First-principles data

Within r²SCAN, the (10-12) surface of Ta5N6 (P63/mcm) (ending in N over Ta, N and Ta) is found to have a tensile surface stress averaged over directions of 0.8 N/m.
Within r²SCAN, the (11-21) surface of LaRu3Si2 (P6/mmm) (ending in half a plane of Ru over LaRu2Si2) is found to have a tensile surface stress averaged over directions of 1.4 N/m.
Within r2SCAN+U, the (100) surface plane of Ni2Mn3O8 (C2/m, #12) (terminated by Ni over 4 O) is found to have a tensile surface stress averaged over directions of -1.2 N/m.
The (10-1) surface plane of Sc6PS5 (C2/m, #12) (terminated by Sc6PS5 over Sc6PS5) was studied in r²SCAN, where its tensile surface stress averaged over directions equals 1.9 N/m.
Within r2SCAN+rVV10, the (001) surface plane of Ba4WN4Cl2 (P21/m, #11) (terminated by Ba over Cl) is found to have a tensile surface stress averaged over directions of 0.3 N/m.
Within r²SCAN, the (001) surface of SrMg11Ag (C2/m) (ending in half a plane of SrMg2 over 2 Mg) is found to have a tensile surface stress averaged over directions of 0.4 N/m.
The (131) surface of Ca5SnTe6 (C2/m) (ending in Ca5SnTe6 over Ca5SnTe6) was studied in r2SCAN+rVV10, where its tensile surface stress averaged over directions equals 0.6 N/m.
Within r²SCAN, the (010) surface plane of Mg2Nb2O7 (C2/m, #12) (terminated by MgO2 over Nb2O3) is found to have a tensile surface stress averaged over directions of 1.0 N/m.
Within r²SCAN, the (110) surface of GdB6 (Pm-3m) (ending in half a plane of GdB2 over 2 B) is found to have a tensile surface stress averaged over directions of 1.6 N/m.
Within r2SCAN+U, the (010) surface plane of Y2MnCrO6 (P21/c, #14) (terminated by 2 O over Y, pattern: 2 of 2 that end so) is found to have a tensile surface stress averaged over directions of -0.1 N/m.
The (100) surface plane of BaCuN (C2/c, #15) (terminated by a half-occupied layer of Cu over Ba) was studied in r²SCAN, where its tensile surface stress averaged over directions equals 0.2 N/m.
The (101) surface plane of VH2 (I4/mmm, #139) (terminated by H over V) was studied in r²SCAN, where its tensile surface stress averaged over directions equals 3.1 N/m.
The (001) surface plane of CaIn (I4/mmm, #139) (terminated by a half-occupied layer of Ca over Ca) was studied in r²SCAN, where its tensile surface stress averaged over directions equals 0.3 N/m.
Within r²SCAN, the (20-1) surface plane of La2W2Si2C (C2/m, #12) (terminated by a half-occupied layer of C over La) is found to have a tensile surface stress averaged over directions of 0.4 N/m.
Within r²SCAN, the (100) surface plane of Mo5Al22 (Fdd2, #43) (terminated by Al over MoAl) is found to have a tensile surface stress averaged over directions of 2.4 N/m.
Within r²SCAN, the (101) surface plane of AgAsS (Pnma, #62) (terminated by S over Ag) is found to have a tensile surface stress averaged over directions of -0.5 N/m.
The (10-10) surface plane of Ti4AlC3 (P63/mmc, #194) (terminated by Al (out of Ti2AlC2) over 2 Ti (out of Ti4C2), 2 C (out of Ti2AlC2), Ti2Al (out of Ti2AlC2), Ti2C2 (out of Ti4C2), Ti2C2 (out of Ti2AlC2) and Ti2AlC2) was studied in r²SCAN, where its tensile surface stress averaged over directions equals 1.5 N/m.
The (001) surface of BaSnS3 (Pnma) (ending in half a plane of S over Sn, S, Ba, S, S, Ba, S, Sn and 2 S) was studied in r2SCAN+rVV10, where its tensile surface stress averaged over directions equals 1.7 N/m.
Within r2SCAN+rVV10, the (001) surface plane of Ba2Bi2O2Se3 (C2/m, #12) (terminated by a half-occupied layer of Se over Bi, Se and O) is found to have a tensile surface stress averaged over directions of 0.1 N/m.
Within r²SCAN, the (100) surface plane of TbCo2In (Pmma, #51) (terminated by a half-occupied layer of Co over TbCoIn) is found to have a tensile surface stress averaged over directions of 2.1 N/m.
The (20-3) surface plane of Ti3W (P21/m, #11) (terminated by Ti (out of Ti3W) over Ti2W (out of Ti3W) and Ti3W) was studied in r²SCAN, where its tensile surface stress averaged over directions equals 1.1 N/m.
The (100) surface plane of Cr2TiTe4 (C2/m, #12) (terminated by a half-occupied layer of Ti over Te) was studied in r2SCAN+rVV10, where its tensile surface stress averaged over directions equals 0.0 N/m.
Within r²SCAN, the (110) surface plane of Heusler Pd2MnGe (Fm-3m, #225) (terminated by Pd2MnGe over Pd2MnGe) is found to have a tensile surface stress averaged over directions of 2.4 N/m.
The (010) surface of Ba2GeAs2 (P21/c) (ending in Ba over Ba and 2 As) was studied in r2SCAN+rVV10, where its tensile surface stress averaged over directions equals 0.4 N/m.